First-principles data

r²SCAN+rVV10 run on Cd1 Cs1 La1 Se3 (space group #63) finished: absolute value of the nuclear quadrupole coupling constant of lanthanum = 23.7 MHz, highest pure quadrupole resonance frequency of lanthanum = 4.61 MHz, cadmium electric field gradient (V_zz) = -7.95 ×10²¹ V/m², EFG asymmetry parameter η at the Cd site = 0.03
HSE06 run on antifluorite Mg₂Sn finished: computed minimum direct band gap = 2.05 eV; vs lab value: smallest direct gap 1.2 eV
r²SCAN+rVV10 run on RbCaScBr6 (space group P-31c) finished: ⟨q_Bader⟩(Rb) = 0.86 e, ⟨q_Bader⟩(Ca) = 1.56 e, ⟨q_Bader⟩(Sc) = 1.94 e, ⟨q_Bader⟩(Br) = -0.73 e
r²SCAN+U shifted to the HSE06 gap run on Mn1 Na1 O8 S2 (space group #12) finished: long-wavelength index of refraction = 1.73, ε_inf = 2.99, 589 nm refractive index = 1.78, Δn(λ → ∞) = 0.132, birefringence at a wavelength of 589 nm = 0.176, Abbe number = 13
r2SCAN run on Ba1 F6 Zn2 (space group #12) finished: E_hull = 52 meV per atom, cohesive energy = 4.23 eV per atom, density = 4.43 g cm⁻³
r2SCAN run on Bi1 Ca2 O6 Sb1 (space group #146) finished: ratio of bulk modulus to shear modulus = 2.31, compressional wave velocity = 5.71 km/s, transverse acoustic velocity = 2.99 km/s, Debye-averaged speed of sound = 3.34 km/s, Debye temperature T_D = 411 K, minimum lattice thermal conductivity = 1.1 W/(m·K)
r2SCAN run on Al2 Ge1 Ti6 (space group #189) finished: computed band gap E_g = 0.00 eV
rev-vdW-DF2 run on Cl2 Po1 Te1 (space group #12) finished: electron band mass = 0.20 m0
r²SCAN+rVV10 with HSE06 band edges run on Se1 Te2 Zn3 (space group #9), F-for-Te substitution, 4a (0.38, 0.08, 0.14) finished: charge-state transition level (+1/-1) referenced to the VBM = 1.35 eV, charge-state transition level (+1/-1) under the CBM = 0.88 eV
r2SCAN run on Cr1 Mg2 N4 Sr1 (space group #31), at a temperature of 300 K finished: frequency at which the normalised accumulated lattice thermal conductivity for 100 nm crystallites reaches 50% = 76 cm^-1, frequency at which the normalised accumulated lattice thermal conductivity for 100 nm crystallites reaches 90% = 260 cm^-1
OFR2 run on Ag1 Cu2 Ti1 (space group #119) finished: average DOS within approximately ±0.2 eV of the Fermi level = 0.822 states/eV per atom, average band velocity magnitude at E_F = 2.866 10⁵ m/s
r2SCAN run on Pt2 Ti3 V3 (space group #25) finished: magnetic moment = 0.00 Bohr magnetons per atom
r2SCAN run on Bi1 S2 Sc3 Se4 (space group #11) finished: heat of formation = -1.58 eV per atom
r2SCAN run on Ir4 Mo1 Rh1 (space group #65) finished: shear modulus G = 209 GPa, modulus of elasticity = 523 GPa, Poisson ratio = 0.25, density = 18.8 g cm⁻³, bulk modulus = 348 GPa, universal anisotropic index = 0.27
r²SCAN+rVV10 run on Ba1 Ir1 O8 P2 (space group #12) (remark: the magnetic order is undecided) finished: highest magnetic moment on any atom = 0.42 Bohr magnetons, volume magnetization μ_0M = 0.00 T, magnetic energy difference ΔE = E_other − E_FM (lowest-energy other order) = -1 meV per magnetic atom
r2SCAN run on Ge4 Mn1 Pt3 Y2 (space group #115) finished: average volume per atom = 18.3 Å3/atom
optB86b-vdW run on (NH4)3PbBiGe2Te4F4 (space group R3m) finished: density = 4.60 g cm⁻³, energy relative to the most stable decomposition products = 32 meV per atom
r2SCAN run on O9 S2 Sb2 (space group #92) finished: max. longitudinal piezo coefficient e = 0.00 C/m2, max. longitudinal piezo coefficient d = 0.0 pC/N, maximum shear piezoelectric charge constant = 18.8 pC/N, abs(d_h) = 0.0 pC/N, largest longitudinal piezoelectric voltage constant = 0.0 mV m/N, largest electromechanical coupling k_t² = 0.0 %
r²SCAN with HSE06 band edges run on CaLa/a-HfO₂ stack (remark: a learned potential made the glass; doubtful) finished: p-type barrier height = 4.57 eV
r2SCAN run on Mn1 Sn3 (space group #64) finished: largest magnetic moment from the spin density integrated over an atomic sphere = 3.65 Bohr magnetons, altermagnetic stabilisation energy, min E_other − min E_AM = -48 meV per magnetic atom
r²SCAN+U+rVV10 run on Cl6 Co1 K1 V1 (space group #5) finished: absolute value of the nuclear quadrupole coupling constant of cobalt = 83.0 MHz, highest pure quadrupole resonance frequency of cobalt = 17.6 MHz, vanadium electric field gradient (V_zz) = 6.68 ×10²¹ V/m², EFG asymmetry parameter η at the V site = 0.89, absolute value of the nuclear quadrupole coupling constant of vanadium = 8.40 MHz, highest pure quadrupole resonance frequency of vanadium = 1.65 MHz
r2SCAN run on Bi12 Ni1 O28 Ta3 (space group #1) (remark: the magnetic order is undecided) finished: highest magnetic moment on any atom = 0.25 Bohr magnetons, volume magnetization μ_0M = 0.02 T, magnetic energy difference ΔE = E_other − E_FM (lowest-energy other order) = 0.0 meV per magnetic atom
r2SCAN run on Lu1 Sc5 Te10 Tl2 (401) (space group #12) (remark: perhaps lowered by a distortion) finished: E_surf = 0.36 J/m²
HSE06 run on K4 N8 U3 Zn1 (space group #166) finished: computed band gap E_g = 2.35 eV
r2SCAN run on Cu1 Rh2 Zn1 (space group #8) finished: reflectivity for light of wavelength 450 nm = 61 %, reflectivity for light of wavelength 550 nm = 64 %, reflectivity for light of wavelength 633 nm = 62 %, reflectivity for light of wavelength 650 nm = 62 %
r2SCAN run on Co1 S1 Sn1 (space group #14), at a temperature of 300 K finished: cubic force at classical thermal amplitudes (% of harmonic) = 15, percent of heat-carrying phonon scattering due to four-phonon processes = 2, tunnelling contribution as a percentage of thermal conductivity = 1
r²SCAN+rVV10 run on H4 Se4 Tl3 (space group #2) finished: average Bader volume of Tl = 30.9 Å^3, average Bader volume of H = 6.8 Å^3, average Bader volume of Se = 32.9 Å^3
HSEsol run on Be2C (space group Fm-3m) finished: computed minimum direct band gap = 5.16 eV
PET-MAD-S 1.6 (machine-learned potential) run on Ca4 Pd5 Zr1 (space group #123) (remark: without LO-TO splitting) finished: highest Γ-point phonon frequency = 229 cm^-1
r2SCAN run on TiSiO4 (space group F-43m), +3% biaxial strain in the (001) plane, other dimensions held finished: ΔE vs. the undeformed cell = 26.57 meV per atom, mean in-plane stress (negative in compression) = 6.804 GPa
HSE06 run on F6 Fe1 Ga1 Li1 (space group #102) finished: computed band gap E_g = 3.88 eV
HSE06 run on Cs2 Ga1 In1 Te4 (space group #15) finished: computed minimum direct band gap = 2.25 eV